Calculated properties

Within DFT (PBE), intermetallic LaCu2 (No. 191) is found to have a unit cell volume (Z = 1) of 63.95 Å³. intermetallic TaRhPt4 (No. 12) was studied in DFT (r2SCAN), where its volume of the unit cell (Z = 2) equals 183.0 Å³ and its volume per atom equals 15.25 Å³. SiO2 (I-42d) was studied in DFT (r2SCAN), where its cell volume V equals 178.9 Å³ and its number of formula units Z equals 4. Within DFT-LDA, defect chalcopyrite CdIn2Te4 is found to have a volume of the conventional unit cell (14 atoms) of 467.0 Å³ and a volume per atom of 33.35 Å³. Within DFT (r2SCAN), TaFe2B2 (tantalum iron boride) (No. 127) is found to have a unit-cell volume (10 atoms) of 102.1 Å³. ZnGeAsP (No. 24) was studied in DFT (r2SCAN), where its volume of the conventional unit cell (Z = 4) equals 338.9 Å³. Bi3AsS2Te4 (No. 160) was studied in rev-vdW-DF2, where its unit-cell volume (hexagonal axes) equals 892.0 Å³, its number of formula units Z equals 3 and its volume per atom equals 29.73 Å³. intermetallic LaMnGa (No. 129) was studied in DFT (r2SCAN), where its volume of the conventional unit cell equals 141.8 Å³, its number of formula units Z equals 2 and its volume per atom equals 23.63 Å³.